[PET-OMat-S (machine-learned potential)] CuIn4AlTe8 (P-42m, no. 111): volume of the conventional unit cell (14 atoms) = 494.3 Å³, volume per atom = 35.31 Å³
[r²SCAN] BaPdIn (P2_13, no. 198): volume of the conventional unit cell = 377.3 Å³, number of formula units Z = 4
[SevenNet-0 (machine-learned potential)] Al5GaPBi2Sb3 (Cm, no. 8): volume of the unit cell = 705.4 Å³, number of formula units Z = 2
[GGA-PBEsol] La2Rh5B4 (Fmmm, no. 69): cell volume V = 612.9 Å³, number of formula units Z = 4
[MACE-MPA-0 (machine-learned potential)] Ru2IrRhCo5Pt (Cm, no. 8): conventional cell volume (20 atoms) = 259.5 Å³
[r²SCAN] Nb4GeSe8 (F-43m, no. 216): conventional cell volume = 1165 Å³, number of formula units Z = 4, volume per atom = 22.40 Å³
[GGA-PBE] C14 ZrAl2: unit cell volume = 212.5 Å³, number of atoms in the cell = 12
[rVV10] CdHgS2 (P-6m2, no. 187): unit cell volume = 231.5 Å³, number of formula units Z = 2, volume per atom = 28.94 Å³
[GGA-PBEsol] NbMoSi2 (Imm2): unit cell volume = 125.6 Å³, number of atoms in the cell = 8
[PET-OMAD-S (machine-learned potential)] MoWS6 (P4mm, no. 99): unit cell volume = 227.4 Å³, number of formula units Z = 1, volume per atom = 28.42 Å³
[r2SCAN+rVV10] Ba2Mg4Au2ZnCd (P4mm): unit cell volume = 518.9 Å³, number of formula units Z = 2
[GGA-PBEsol] BaZrNi2Sb2 (R3m, no. 160): volume of the unit cell (hexagonal axes, Z = 3) = 412.0 Å³, volume per atom = 22.89 Å³